First-principles data

ZrNbFe₂ [Amm2] was studied in PET-OMat-S (machine-learned potential) (remark: doubtful: it relaxed to a cell whose proportions differ from the given one's by over 8%), where its unit cell volume (8 atoms) equals 124.2 Å³.
LaIr₅ [P6/mmm] was studied in vdW-DF2, where its volume of the unit cell (Z = 1) equals 117.4 Å³.